Formula; Space group; Case; Functional; Electronic heat capacity coefficient γ [mJ/(mol K²)]; measured
tetragonal CoFe8; I4/mmm; -; PBEsol+DMFT; 66.222; -
Ta3Mn2Ag; P4/mmm; -; PBEsol+DMFT; 11.496; -
hexagonal NbS; P6_3/mmc; hexagonal wurtzite as starting point; PBEsol+DMFT; 5.522; -
rhombohedral TaMoS2Se2; R3m; -; PBEsol+DMFT; 6.558; -
tetragonal TiAlPt10P2; I4/mmm; -; PBEsol+DMFT; 18.20; -
TiSe; P63/mmc; -; PBEsol+DMFT; 3.616; -
tetragonal Ni3Co4Ga; P4/mmm; -; PBEsol+DMFT; 108.00; -
tetragonal MoRuAl; I4mm; -; PBEsol+DMFT; 4.011; -
hexagonal Co7Ag; P-6m2; uniaxial [11-20] strain of -1.2%; PBEsol+DMFT; 170.80; -
Rh2In3; -; (0001) surface slab, ~11 Å thick, outermost In replaced by Al; PBEsol+DMFT; 5.940; -
tetragonal TiAu2Sn; P4/mmm; -; PBEsol+DMFT; 8.876; -
Hf6CrSn2; P-62m; -; PBEsol+DMFT; 21.951; -
tetragonal Nb3Cu5; P4/mmm; -; PBEsol+DMFT; 16.992; -
hexagonal Mo2Ga2C; P6_3/mmc; uniaxial [0001] strain of -0.8%; PBEsol+DMFT; 4.885; -
Co3Al2B2; Cmmm; -; PBEsol+DMFT; 14.511; -
monoclinic La2NiPtSn; Pm; -; PBEsol+DMFT; 9.705; -
Cr; Im-3m; -; PBEsol+DMFT; 1.912; Sommerfeld coefficient 1.4 mJ/(mol K²) (bcc)
cubic W3Ru; Pm-3m; -; PBEsol+DMFT; 9.280; -
rhombohedral MoS2; R-3m; -; PBEsol+DMFT; 2.907; -
ScFeIn; I4mm; -; PBEsol+DMFT; 6.339; -
SmCoGe; -; (100) surface slab, roughly 11 angstroms thick; PBEsol+DMFT; 4.188; -
Nb3In; P63/mmc; -; PBEsol+DMFT; 12.572; -
tetragonal NiAu3In; I4mm; at p = 5 GPa; PBEsol+DMFT; 8.905; -
Ti2GaN; R-3m; -; PBEsol+DMFT; 5.076; -